BAs3N (P-3, trigonal) by r²SCAN → magnetic moment per atom 0.00 μB per atom
Ca2CuFeO3Se (P4/nmm, tetragonal) by r²SCAN → n(Cu 3d) per atom summed over filled states 9.8, normalized first moment of the occupied Cu 3d projected density of states about the VBM -2.14 eV, n(Fe 3d) per atom summed over filled states 5.9, normalized first moment of the occupied Fe 3d projected density of states about the VBM -5.16 eV, n(O 2p) per atom summed over filled states 5.3, normalized first moment of the occupied O 2p projected density of states about the VBM -4.32 eV
SrGdCuTe2Se (Cmcm, orthorhombic), 155Gd Mössbauer spectrum by r2SCAN+rVV10 → Gd IS (vs. SmPd3 source) 0.56 mm/s, Gd Mössbauer quadrupole coupling constant e²qQ -1.14 mm/s, Vzz(Gd) -2.60 ×10²¹ V/m², electric field gradient asymmetry η at the gadolinium nucleus 0.38
La6CrGe2S14 (P1, triclinic) by r2SCAN shifted to the HSE06 gap → n(589 nm) at 33° from the a axis 2.58, principal index of refraction at λ = 589 nm with vibration direction 27° from c 2.62, n(589 nm) at 57° from the b axis 2.70
AgPb2PaS5 (Cmc21) by r2SCAN+rVV10 → ⟨q_Bader⟩(Ag) 0.38 e, ⟨q_Bader⟩(Pb) 1.10 e, ⟨q_Bader⟩(Pa) 2.30 e, ⟨q_Bader⟩(S) -0.98 e
AuSbAs (P213, cubic), in the AuBiAs lattice by PET-OMAD-S (machine-learned potential) → bulk elastic modulus 69 GPa
amorphous Sb42Te58 by r2SCAN+rVV10 (remark: a learned potential made the glass; its conductivities tend to be high) → Cahill-Pohl minimum thermal conductivity at 300 K 0.23 W/mK, high-temperature minimum thermal conductivity (Cahill model) 0.23 W/mK, longitudinal speed of sound 2.17 km/s, transverse sound velocity vt 1.15 km/s
MgFeGaO4 (Imma, orthorhombic) by r2SCAN+U → theoretical Eg (direct) 2.13 eV
Li6WAs4 (P63mc, hexagonal) by r²SCAN → Vzz(W) 0.48 ×10²¹ V/m², electric field gradient asymmetry η at the tungsten nucleus 0.00
ScZnIn2, (001) film, about 7 Å thick ({0001} on the underlying hexagonal axes), with Mg for the outermost In by GGA-PBEsol → mean distance to the closest neighbouring atom 2.908 Å, z_max − z_min of the atomic positions 5.153 Å, minimum distance d_min from a substitution site to any atom in the rest of the slab 2.976 Å
PbSnTe2 (R3m) by r2SCAN+rVV10 → Pugh's ratio B/G 2.01, longitudinal sound velocity 2.62 km/s, transverse acoustic velocity 1.43 km/s, average sound speed v_avg 1.59 km/s, characteristic Debye temperature Θ 146 K, theoretical minimum κL 0.29 W/mK; vs lab value: Pb0.50Sn0.50Te (alloy, NaCl structure, Fm-3m): Debye temperature 181.7 K (from elastic constants, from room-temperature elastic constants)
hexagonal-diamond Ge (P63/mmc, hexagonal), [0001], [11-20] shear strain component = +4.5% by BEEF-vdW → strain energy 5.494 meV per atom, τ 1.595 GPa
Sc2RhAl (P4/mmm, tetragonal), (101) facet by r²SCAN → surface energy per unit area 1.56 J/m2
NbVPt6 (P4/mmm) by r²SCAN → Nb–Pt nearest-neighbor distance 2.78 Å, shortest Pt–Pt bond length 2.78 Å, V–Pt nearest-neighbor distance 2.79 Å
CuZn(110)/Si3N4(0001) (β-silicon nitride structure) by r2SCAN+rVV10 (remark: this method failed its lab check) → interfacial cleavage energy 1.65 J/m2, work of adhesion Wad (at most 2γ_metal) 1.65 J/m2, contact angle 89 deg
DyNiGe2 (Cmcm) by r²SCAN → elastic modulus c11 155 GPa, elastic modulus c12 83.7 GPa, elastic modulus c13 71.6 GPa, elastic modulus c22 176 GPa, elastic modulus c23 112 GPa, elastic modulus c33 156 GPa
La2MgAg (P4/mmm, tetragonal) by r²SCAN → ħω_p (intraband, unscreened) 3.67 eV, smallest eigenvalue of the unscreened plasma frequency tensor 3.56 eV, position of the lowest plasmon resonance 10.44 eV, localized surface plasmon resonance quality factor −ε1/ε2 at 633 nm 0.46, solar-weighted absorptance of an optically thick sample 40 %, visible light transmission (VLT) through a 10 nm film 32 %
CsNpOsO6 (Imma, orthorhombic) by r²SCAN → Vzz(Cs) -0.27 ×10²¹ V/m², Cs NQCC (absolute value) 0.022 MHz, highest pure quadrupole resonance frequency of cesium 0.004 MHz
α-Ti3AlC2 by r2SCAN+SOC → atomic volume 12.7 A^3/atom
PdBi (P21/c, monoclinic) by r²SCAN → bulk elastic modulus 98 GPa
LiMgPtAl (F-43m, cubic), (110) facet by r²SCAN → surface energy per unit area 1.20 J/m2
Sr2MnGeSe5 (Cmc21, orthorhombic) by r2SCAN+rVV10 → ⟨q_Bader⟩(Sr) 1.51 e, ⟨q_Bader⟩(Mn) 1.16 e, ⟨q_Bader⟩(Ge) 0.96 e, ⟨q_Bader⟩(Se) -1.03 e
C10H6AgNO2 (P-1) by r2SCAN+rVV10 → avg. Bader vol. (Ag) 19.3 Å^3, avg. Bader vol. (C) 9.4 Å^3, avg. Bader vol. (O) 15.1 Å^3, avg. Bader vol. (N) 12.5 Å^3, avg. Bader vol. (H) 6.4 Å^3
Sc4SnSe3 (I4/mmm) by r²SCAN → Sc–Se nearest-neighbor distance 2.76 Å, Sc–Sn nearest-neighbor distance 2.79 Å
Mg8RuAu2 (Immm) by r²SCAN → Fermi-level density of states g(EF) in the presence of SOC 0.35 per eV per atom
Mg2TeSe (I-42d, tetragonal), electrons as charge carriers by r2SCAN + spin-orbit coupling → Seebeck coefficient S at T = 300 K and doping concentration 1e+18 cm⁻³ -290 μV K⁻¹, Seebeck coefficient S at T = 300 K and doping concentration 1e+19 cm⁻³ -119 μV K⁻¹, Seebeck coefficient S at T = 300 K and doping concentration 1e+20 cm⁻³ -65 μV K⁻¹
La2ZnN2 (I4/mmm, tetragonal) by r²SCAN → electronic density of states at the Fermi level N(EF) 0.34 per eV per atom
LaCuAu3 (Cmcm, orthorhombic) by r²SCAN → CIE 1976 lightness 78, CIE a* 0.00, CIE 1976 b* coordinate 9, chroma C* 9
Au6ZnSb (P4/mmm) by r²SCAN → n(Au 5d) per atom summed over filled states 9.8, gold 5d band centre (filled states only, Fermi level at zero) -4.53 eV, n(Zn 3d) per atom summed over filled states 10, zinc 3d band centre (filled states only, Fermi level at zero) -7.80 eV, n(Sb 5s) per atom summed over filled states 1.9, antimony 5s band centre (filled states only, Fermi level at zero) -9.33 eV
InGa7As8 (Pm, monoclinic), neutral antisite In on the Ga sublattice (site 2 of 7), 32 atoms per supercell, pure elements as reference by HSE (remark: doubtful: it includes the strain energy of another functional's geometry) → formation energy 0.35 eV
plumboselite (Pb3O2(SeO3)) (Cmc21) by r2SCAN and r2SCAN+rVV10 → refractive index na (E ∥ a) 2.281, nb 2.241, refractive index nc (E ∥ c) 2.209
Ag5Cu (Cm, monoclinic), (010) facet, t_film = 5.6 Å by r²SCAN → mean distance to the closest neighbouring atom 2.646 Å, geometric slab thickness excluding atomic radii 4.291 Å, closest atom–atom distance 2.473 Å